{"formula": "CeFeSi-type TbTiGe", "xc": "DFT (r2SCAN)", "reflectance at 450 nm [%]": 49, "reflectance at 550 nm [%]": 45, "reflectance at 633 nm [%]": 47, "reflectance at 650 nm [%]": 46}
{"formula": "Sc2MgRh", "sg": "Fm-3m", "xc": "DFT (r2SCAN)", "reflectance at 450 nm [%]": 42, "reflectance at 550 nm [%]": 37, "reflectance at 633 nm [%]": 37, "reflectance at 650 nm [%]": 38}
{"formula": "EuNiIO6", "sg": "P312", "xc": "DFT (r2SCAN)", "reflectance at 450 nm [%]": 14, "reflectance at 550 nm [%]": 12, "reflectance at 633 nm [%]": 12, "reflectance at 650 nm [%]": 11}
{"formula": "TiIrPtZn", "sg": "I-4m2", "xc": "DFT (r2SCAN)", "reflectance at 450 nm [%]": 54, "reflectance at 550 nm [%]": 53, "reflectance at 633 nm [%]": 53, "reflectance at 650 nm [%]": 53}